We ran HSE06 hybrid DFT on a fluorine atom occupying an oxygen lattice site (FO) in C<sub>6</sub>H<sub>3</sub>Cl<sub>2</sub>OTl (P2<sub>1</sub>/c, #14) and found that its transition level above valence band (+1/-1) is 1.99 eV and its transition level below conduction band (+1/-1) is 1.79 eV. We ran r²SCAN with HSE06 band edges on interstitial H in Bi2P4O13 (C2/c) and found that its transition level above valence band (+1/-1) is 4.00 eV and its transition level below conduction band (+1/-1) is 2.33 eV. When an aluminum atom occupying a tin lattice site (AlSn) in ilmenite-type zinc metastannate (R-3, #148) is calculated with HSE06 hybrid DFT (remark: further charges may be stable), the transition level above valence band (0/-1) is 1.03 eV and the transition level below conduction band (0/-1) is 2.33 eV. When an aluminum atom occupying a magnesium lattice site (AlMg) in ordered Mg<sub>0.25</sub>Cd<sub>0.5</sub>Zn<sub>0.25</sub>Se (I-4, #82) is calculated with r²SCAN+rVV10 with HSE06 band edges, the transition level above valence band (+1/0) is 2.20 eV and the transition level below conduction band (+1/0) is 0.03 eV. We ran r²SCAN with HSE06 band edges on a fluorine atom occupying a selenium lattice site (FSe) in Cu<sub>2</sub>HfTe<sub>2</sub>Se (C2/m, #12) and found that its transition level above valence band (+1/-1) is 0.69 eV and its transition level below conduction band (+1/-1) is 0.20 eV. When a nitrogen monovacancy (VN) in Zn<sub>2</sub>GaO<sub>2</sub>N (Cmc2<sub>1</sub>, #36) is calculated with HSE06 hybrid DFT, the transition level above valence band (+3/+1) is 0.67 eV and the transition level below conduction band (+3/+1) is 1.97 eV. We ran HSE06 hybrid DFT on a carbon atom occupying an oxygen site (CO) in a-O<sub>45.45</sub>Hf<sub>18.18</sub>Si<sub>18.18</sub>N<sub>18.18</sub> (mean across sites) (remark: this method failed its lab check in oxides; a learned potential made the glass) and found that its transition level above valence band (+2/+1) is 1.90 eV, its transition level below conduction band (+2/+1) is 2.48 eV, its transition level above valence band (+1/0) is 2.09 eV, its transition level below conduction band (+1/0) is 2.30 eV, its transition level above valence band (0/-1) is 2.14 eV and its transition level below conduction band (0/-1) is 2.25 eV. When an aluminum atom occupying a zinc lattice site (AlZn) in wurtz-kesterite copper zinc silicon sulfide is calculated with r²SCAN with HSE06 band edges (remark: further charges may be stable), the transition level above valence band (+1/-1) is 2.44 eV and the transition level below conduction band (+1/-1) is 0.61 eV. When silicon on the arsenic site (SiAs) in SiAs<sub>4</sub>Se<sub>8</sub> (F-43m, #216) is calculated with r²SCAN+rVV10 with HSE06 band edges, the transition level above valence band (+1/0) is 0.55 eV, the transition level below conduction band (+1/0) is 0.48 eV, the transition level above valence band (0/-1) is 0.78 eV and the transition level below conduction band (0/-1) is 0.25 eV. We ran r²SCAN with HSE06 band edges on a fluorine atom occupying a selenium lattice site (FSe) in Cu<sub>2</sub>MgSiSe<sub>3</sub>S (Cm, #8) (4b position, fractional coordinates 0.12, 0.23, 0.74) and found that its transition level above valence band (+1/-1) is 1.42 eV and its transition level below conduction band (+1/-1) is 0.80 eV. When a selenium monovacancy (VSe) in ordered CdTe<sub>0.5</sub>Se<sub>0.5</sub> (P-4m2, #115) is calculated with DD-RSH-CAM (remark: further charges may be stable), the transition level above valence band (+2/0) is 1.25 eV and the transition level below conduction band (+2/0) is 0.52 eV. We ran HSE06 hybrid DFT on a magnesium atom occupying a copper lattice site (MgCu) in CaCuN (P4<sub>2</sub>/mmc, #131) (remark: further charges may be stable) and found that its transition level above valence band (+1/0) is 1.37 eV and its transition level below conduction band (+1/0) is 0.01 eV. When a nickel atom occupying a scandium lattice site (NiSc) in ScInS<sub>2</sub> (R-3m, #166) is calculated with HSE06 hybrid DFT (remark: further charges may be stable), the transition level above valence band (-1/-2) is 0.61 eV and the transition level below conduction band (-1/-2) is 0.22 eV. When Sn on In's site next to a vacancy of P in zinc-blende InP (F-43m) is calculated with HSE06 hybrid DFT, the transition level above valence band (+2/0) is 0.80 eV and the transition level below conduction band (+2/0) is 0.55 eV. We ran DD-RSH-CAM on a scandium atom occupying a zinc lattice site (ScZn) in indium gallium zinc oxide (ZnInGaO<sub>4</sub>) (R3m, #160) (remark: further charges may be stable) and found that its transition level above valence band (+1/0) is 4.44 eV and its transition level below conduction band (+1/0) is 0.03 eV. When interstitial Si in hexagonal La2O3 (P-3m1) is calculated with r²SCAN with HSE06 band edges (remark: further charges may be stable), the transition level above valence band (+4/+2) is 3.07 eV, the transition level below conduction band (+4/+2) is 2.22 eV, the transition level above valence band (+2/0) is 4.17 eV and the transition level below conduction band (+2/0) is 1.12 eV. We ran r²SCAN+rVV10 with HSE06 band edges on a fluorine atom occupying a sulfur lattice site (FS) in Ga<sub>2</sub>TeS<sub>2</sub> (I4<sub>1</sub>md, #109) and found that its transition level above valence band (+1/-1) is 1.51 eV and its transition level below conduction band (+1/-1) is 1.50 eV. When the vacancy–hydrogen complex (V<sub>O</sub>–H<sub>i</sub>) in sapphire (alumina) is calculated with r2SCAN meta-GGA (remark: the atom fills the vacancy), the transition level above valence band (+3/+1) is 1.08 eV and the transition level above valence band (+1/-1) is 6.21 eV. We ran r²SCAN+rVV10 with HSE06 band edges on a lithium interstitial defect (Li<sub>i</sub>) in V<sub>2</sub>O<sub>3</sub>(SeO<sub>3</sub>)<sub>2</sub> (P2<sub>1</sub>/c, #14) (remark: further charges may be stable) and found that its transition level above valence band (+1/0) is 2.51 eV and its transition level below conduction band (+1/0) is 0.79 eV. When a lithium atom occupying a zinc lattice site (LiZn) in barium zincate (BaZnO<sub>2</sub>) (P3<sub>1</sub>21, #152) is calculated with DD-RSH-CAM (remark: further charges may be stable), the transition level above valence band (+1/-1) is 1.67 eV and the transition level below conduction band (+1/-1) is 3.77 eV. We ran HSE06 hybrid DFT on a magnesium atom occupying a gallium lattice site (MgGa) in LaGaOS<sub>2</sub> (Pbcm, #57) (remark: further charges may be stable) and found that its transition level above valence band (0/-1) is 0.44 eV and its transition level below conduction band (0/-1) is 2.60 eV. When Y on Sr's site in Sr2YAg5S6 (C2/m) is calculated with HSE06 hybrid DFT (remark: further charges may be stable), the transition level above valence band (+1/0) is 2.26 eV and the transition level below conduction band (+1/0) is 0.03 eV. We ran r²SCAN with HSE06 band edges on a beryllium atom occupying a boron lattice site (BeB) in Sr<sub>3</sub>(BO<sub>3</sub>)P (P6<sub>3</sub>/mmc, #194) (remark: further charges may be stable) and found that its transition level above valence band (0/-1) is 0.43 eV and its transition level below conduction band (0/-1) is 2.48 eV. We ran r²SCAN with HSE06 band edges on F on O's site in Ge2ON2 (Cmc21) and found that its transition level above valence band (+1/-1) is 3.04 eV and its transition level below conduction band (+1/-1) is 1.39 eV. When F on O's site in Al2Mo3O12 (Pbcn) (site 8d at 0.24 0.18 0.49) is calculated with r²SCAN with HSE06 band edges (remark: further charges may be stable), the transition level above valence band (+1/0) is 3.67 eV and the transition level below conduction band (+1/0) is 1.62 eV. We ran DD-RSH-CAM on a hydrogen interstitial defect (H<sub>i</sub>) in K2NiF4-type calcium orthogermanate and found that its transition level above valence band (+1/-1) is 4.64 eV and its transition level below conduction band (+1/-1) is 2.01 eV. When a tungsten interstitial defect (W<sub>i</sub>) in zinc telluride (ZnTe) is calculated with HSE06 hybrid DFT, the transition level above valence band (+3/+2) is 0.31 eV, the transition level below conduction band (+3/+2) is 2.01 eV, the transition level above valence band (+2/+1) is 0.90 eV, the transition level below conduction band (+2/+1) is 1.42 eV, the transition level above valence band (+1/0) is 1.49 eV and the transition level below conduction band (+1/0) is 0.83 eV. When a native vanadium interstitial in alpha-magnesium pyrovanadate is calculated with HSE06 hybrid DFT, the transition level above valence band (+4/+3) is 0.91 eV, the transition level below conduction band (+4/+3) is 3.87 eV, the transition level above valence band (+2/+1) is 2.93 eV and the transition level below conduction band (+2/+1) is 1.86 eV. We ran r²SCAN+rVV10 with HSE06 band edges on calcium on the lithium site (CaLi) in LiCaYBr<sub>6</sub> (P-31c, #163) (remark: further charges may be stable) and found that its transition level above valence band (+1/0) is 4.17 eV and its transition level below conduction band (+1/0) is 1.05 eV. We ran HSE06 hybrid DFT on an oxygen monovacancy (VO) in Sr<sub>3</sub>MoO<sub>6</sub> (P2<sub>1</sub>/c, #14) (remark: further charges may be stable; From another starting structure this defect rearranged the whole cell, so a lower form exists, its energies are upper limits, and its levels may be wrong) and found that its transition level above valence band (+2/+1) is 3.06 eV and its transition level below conduction band (+2/+1) is 0.64 eV. We ran r²SCAN with HSE06 band edges on a nitrogen atom occupying an oxygen lattice site (NO) in burpalite (Na<sub>2</sub>CaZrSi<sub>2</sub>O<sub>7</sub>F<sub>2</sub>) (atomic position 4e: 0.13, 0.65, 0.84) and found that its transition level above valence band (+1/0) is 1.34 eV, its transition level below conduction band (+1/0) is 5.39 eV, its transition level above valence band (0/-1) is 2.49 eV and its transition level below conduction band (0/-1) is 4.24 eV. We ran r²SCAN with HSE06 band edges on a carbon atom occupying a nitrogen lattice site (CN) in c-zirconium(IV) nitride and found that its transition level above valence band (+1/-1) is 0.75 eV and its transition level below conduction band (+1/-1) is 0.81 eV.